Calculated properties

Sc6GeS3 (space group P21/m)
functional: r2SCAN
remark: metallic, and in good metals electrons carry most of the heat
Pugh's ratio B/G: 1.87
compressional wave velocity: 6.29 km s⁻¹
transverse sound velocity: 3.52 km s⁻¹
mean sound velocity v_m: 3.92 km s⁻¹
Debye temperature θ_D: 431 K
amorphous limit of the lattice thermal conductivity: 1.0 W/(m·K)

Ba6RhAg (space group R-3)
functional: r2SCAN
remark: metallic, and in good metals electrons carry most of the heat
Pugh's ratio B/G: 2.08
compressional wave velocity: 2.19 km s⁻¹
transverse sound velocity: 1.18 km s⁻¹
mean sound velocity v_m: 1.32 km s⁻¹
Debye temperature θ_D: 105 K
amorphous limit of the lattice thermal conductivity: 0.18 W/(m·K)

Sc5Co2Ir (space group I4/mcm, tetragonal)
functional: r2SCAN
remark: metallic, and in good metals electrons carry most of the heat
Pugh's ratio B/G: 4.12
compressional wave velocity: 4.64 km s⁻¹
transverse sound velocity: 1.99 km s⁻¹
mean sound velocity v_m: 2.24 km s⁻¹
Debye temperature θ_D: 253 K
amorphous limit of the lattice thermal conductivity: 0.69 W/(m·K)

XeF2 (space group I4/mmm, tetragonal)
functional: r2SCAN+rVV10
Pugh's ratio B/G: 1.65
compressional wave velocity: 2.61 km s⁻¹
transverse sound velocity: 1.51 km s⁻¹
mean sound velocity v_m: 1.68 km s⁻¹
Debye temperature θ_D: 183 K
amorphous limit of the lattice thermal conductivity: 0.42 W/(m·K)

MnFeF5 (space group C2/c, monoclinic)
functional: r2SCAN+U
Pugh's ratio B/G: 2.65
compressional wave velocity: 5.81 km s⁻¹
transverse sound velocity: 2.91 km s⁻¹
mean sound velocity v_m: 3.26 km s⁻¹
Debye temperature θ_D: 411 K
amorphous limit of the lattice thermal conductivity: 1.2 W/(m·K)

Na3Mg2SbO6 (space group C2/m, monoclinic)
functional: r2SCAN
Pugh's ratio B/G: 1.40
compressional wave velocity: 7.03 km s⁻¹
transverse sound velocity: 4.25 km s⁻¹
mean sound velocity v_m: 4.70 km s⁻¹
Debye temperature θ_D: 629 K
amorphous limit of the lattice thermal conductivity: 1.7 W/(m·K)

RhZn3 (space group I4/mmm, tetragonal)
functional: r2SCAN
remark: metallic, and in good metals electrons carry most of the heat
Pugh's ratio B/G: 2.60
compressional wave velocity: 4.97 km s⁻¹
transverse sound velocity: 2.51 km s⁻¹
mean sound velocity v_m: 2.81 km s⁻¹
Debye temperature θ_D: 352 K
amorphous limit of the lattice thermal conductivity: 0.98 W/(m·K)

SrYAgSe3 (space group Cmcm, orthorhombic)
functional: r2SCAN+rVV10
Pugh's ratio B/G: 2.79
compressional wave velocity: 3.67 km s⁻¹
transverse sound velocity: 1.81 km s⁻¹
mean sound velocity v_m: 2.03 km s⁻¹
Debye temperature θ_D: 206 K
amorphous limit of the lattice thermal conductivity: 0.47 W/(m·K)